Calculated properties

With HSE06, we obtain for Pd3Rh (space group I4/mmm) a net magnetic moment μ of 0.71 μB per atom.